Computed values

crystal & space group & system & method & remark & result \\
\hline
AgZnAsO4 & I-4 & substitutional Si on the As site (Si_As), μi fixed by the host's decomposition phases & r²SCAN with HSE06 band edges & further charges may be stable & charge-state 0 formation energy (EF at the VB maximum) 1.61 eV; charge-state -1 formation energy (EF at the VB maximum) 3.04 eV \\
Lu2O2(O2) & C2/m & temperature: 600 K & DFT-r2SCAN & - & frequency ω at which the normalized cumulative κL of 100 nm grains reaches 50% 92 cm^-1; frequency ω at which the normalized cumulative κL of 100 nm grains reaches 90% 183 cm^-1 \\
InGa4As2Sb3 & R3m & - & PET-MAD-S 1.6 (machine-learned potential) & - & C44 27.80 GPa; isotropic Poisson ratio (VRH) 0.255; HV (empirical estimate) 4.685 GPa; longitudinal acoustic velocity (polycrystalline average) 4.151 km/s; transverse elastic wave velocity in the polycrystal 2.381 km/s; θD^el 260.6 K \\
Zr5P2Te4 & R-3m & - & r²SCAN+rVV10 & - & imaginary dielectric function ε2 (interband only) at 0.5 eV 36; imaginary dielectric function ε2 (interband only) at 0.75 eV 38; imaginary dielectric function ε2 (interband only) at 1 eV 29; imaginary dielectric function ε2 (interband only) at 1.25 eV 24; imaginary dielectric function ε2 (interband only) at 1.5 eV 24; imaginary dielectric function ε2 (interband only) at 2 eV 16 \\
Li2BaAl2Ge2 & R-3m & - & DFT-r2SCAN & - & magnitude of e²qQ/h at the Ba site 12.3 MHz; position of the highest-frequency peak in the barium NQR spectrum 6.17 MHz; electric field gradient Vzz at Al -0.34 ×10²¹ V/m²; asymmetry parameter of the electric field gradient at Al 0.00; magnitude of e²qQ/h at the Al site 1.21 MHz; position of the highest-frequency peak in the aluminum NQR spectrum 0.363 MHz \\
Co2Al2SiGe & P4mm & 1/1 SL & SOGGA11 & doubtful & V/N 14.3 Å^3/atom \\
MgCu2Ga & Fm-3m & - & DFT-r2SCAN & - & reflectivity at 450 nm 65 %; reflectivity at 550 nm 58 %; reflectivity at 633 nm 44 %; reflectivity at 650 nm 39 % \\
Hf2VPd9 & P4/mmm & - & DFT-r2SCAN & - & V/N 15.4 Å^3/atom \\